Simulation summary

## Ba2CdAs2 (space group Cmc21)
DFT (PBE) results
total spin moment per formula unit: 0.00 μB

## orthorhombic AlAuPr (space group Pnma)
DFT (r2SCAN) results
remark: 4f moments left out
total magnetic moment: 0.00 μB/formula unit

## Fe2MnGa (space group I4/mmm)
DFT (r2SCAN) results
remark: the magnetic order is undecided
total spin moment: 9.05 μB/formula unit

## monoclinic Zr10Pd4Lu5N20 (space group C2/m)
DFT (r2SCAN) results
magnetic moment per formula unit: 0.00 μB

## MnO2 (space group Pnnm)
LAK results
M_tot: 0.00 μB per formula unit

## Cs2PuBr6 (space group P-3m1)
HSE06+SOC results
remark: another spin order may be lower
M_tot: 3.60 μB per formula unit

## BeF2 (space group P6322)
DFT (r2SCAN) results
total magnetic moment: 0.00 μB/formula unit

## rhombohedral AlGaPt (space group R-3m)
DFT (r2SCAN) results
net moment m per formula unit: 0.00 μB

## orthorhombic Th3CN2 (space group Immm)
DFT (r2SCAN) results
magnetic moment: 0.00 μB per formula unit

## monoclinic Ni4Pt2Mn (space group C2/m)
DFT (PBEsol) results
remark: another spin order may be lower
total spin moment: 6.52 μB per formula unit

## ZrNF (space group P21/c)
HSE06+D3 results
magnetic moment: 0.00 μB per formula unit

## ZnAlAsSe (space group R3m)
HSE06+D3 results
total spin moment: 0.00 μB/formula unit

## 1T-niobium ditelluride
r²SCAN+rVV10 results
remark: the magnetic order is undecided
magnetic moment: 0.00 μB/formula unit

## hexagonal CoNbB (space group P-62m)
DFT (r2SCAN) results
net moment m per formula unit: 0.00 μB

## full-Heusler AlNi2Mn
DFT (PBEsol) results
net magnetic moment: 4.08 μB per formula unit

## CaNi3Sb2 (space group C2/m)
DFT (r2SCAN) results
remark: the magnetic order is undecided
total magnetic moment per formula unit: 0.00 μB

## rhombohedral Fe4GeO8 (space group R3m)
DFT (r2SCAN) results
M_tot: 10.00 μB per formula unit

## monoclinic Be2MgH6 (space group C2/c)
DFT (r2SCAN) results
net magnetic moment: 0.00 μB/formula unit

## Li3AlTe3 (space group P1)
r²SCAN+rVV10 results
total magnetic moment: 0.00 μB per formula unit

## rhombohedral ZnCrO2 (space group R-3m)
DFT (PBEsol) results
remark: another spin order may be lower
magnetic moment: 2.47 μB/formula unit

## rhombohedral iron palladium (FePd) (space group R-3m)
DFT (r2SCAN) results
remark: the magnetic order is undecided
net magnetic moment: 3.4 μB/formula unit

## tetragonal Cu2TiY (space group P4/mmm)
PBEsol+SOC results
remark: another spin order may be lower
total spin moment: 0.66 μB/formula unit

## monoclinic FeKSiO4 (space group Cc)
r²SCAN+U results
total magnetic moment: 0.00 μB/formula unit

## Hg2SiSe4 (space group I-4)
DFT (r2SCAN) results
M_tot: 0.00 μB per formula unit